Computed values

Formula, Symmetry, System, Theory, Remark, Formation enthalpy [eV/atom], expt.
lanthanum cobalt hydride LaCoH6, "R-3m, rhombohedral", -, DFT-r2SCAN, -, -0.4, -
rubidium aluminum telluride RbAlTe2, "C2/c, monoclinic", -, DFT-r2SCAN, -, -1.0, -
TiSi2-type Al2Ru, -, -, r2SCAN+rVV10, -, -0.8, -
lutetium silver oxide LuAgO2, "P6_3/mmc, hexagonal", -, r2SCANh, -, -2.5, -
niobium cobalt phosphide NbCoP2, "P6_3/mmc, hexagonal", -, DFT-r2SCAN, -, -0.8, -
YSb2O4Cl, "P2_1/c, monoclinic", -, DFT-PBE, -, -2.0, -
MgAu2Sn3 intermetallic, "P-4m2, tetragonal", -, DFT-r2SCAN, -, -0.3, -
Al2Mn2SiGe, "P4mm, tetragonal", "m/n superlattice, m = 1, n = 1", rSCAN, doubtful: it includes the strain energy of another functional's geometry, -0.2, -
rubidium vanadium oxide Rb3VO8, "I-42m, tetragonal", -, DFT-r2SCAN, -, -1.4, -
YZnPb intermetallic, "F-43m, cubic", -, DFT (LDA), -, -0.3, -
Ac2CdO4, I4/mmm, -, DFT-r2SCAN, -, -2.9, -
Ra2AuBi intermetallic, "Fm-3m, cubic", -, r2SCAN+rVV10, -, -0.9, -
strontium copper palladium oxide SrCu2PdO4, "P4_2/mmc, tetragonal", -, DFT-r2SCAN, -, -1.3, -
GdNiIn2 intermetallic, "Cmcm, orthorhombic", -, DFT-r2SCAN, -, -0.5, -
magnesium nickel titanium oxide MgNiTi2O6, "R3, rhombohedral", -, r2SCAN+U, -, -2.9, -
NaLiWO4, Imma, -, DFT-PBE, -, -2.2, -
rubidium cerium chloride Rb2CeCl6, "Fm-3m, cubic", -, r2SCAN+rVV10, -, -2.4, -
MAX-phase Nb2CGa, -, -, DFT-r2SCAN, -, -0.6, -
LaY2B6, P6/mmm, -, DFT-r2SCAN, -, -0.5, -
calcium polonide, "F-43m, cubic", -, DFT-r2SCAN, -, -1.4, -
ThCo2H6, P6/mmm, -, DFT-PBEsol, -, -0.4, -
zinc hafnium sulfide Zn2HfS4, "P-3m1, trigonal", -, r2SCAN+rVV10, -, -1.2, -
WVCN, "P3m1, trigonal", -, DFT-PBEsol, -, -0.7, -
Ba2Fe2O5, P-6m2, -, DFT-r2SCAN, -, -2.3, -
IrKCl2F4, "P4_2/mcm, tetragonal", -, DFT-r2SCAN, -, -1.7, -
NaVBr3, R32, -, r2SCAN+rVV10, -, -1.4, -
platinum nickel boride Pt6NiB3, "Cm, monoclinic", -, DFT-PBE, -, -0.2, -
SnCd2SSe2, "I4mm, tetragonal", -, DFT-r2SCAN, -, -0.6, -
NbBe5 intermetallic, "P6/mmm, hexagonal", -, DFT-PBE, -, -0.2, -
beta-sodium borohydride, "P4_2/nmc, tetragonal", -, r2SCAN+rVV10, -, -0.4, NaBH4 (Fm-3m): formation enthalpy = -189 kJ/mol (298 K)
Ta4Fe3 intermetallic, "P6/mmm, hexagonal", -, DFT-r2SCAN, -, -0.1, -
ZnMg3S3Te, "Amm2, orthorhombic", -, MACE-MPA-0 (machine-learned potential), -, -1.1, -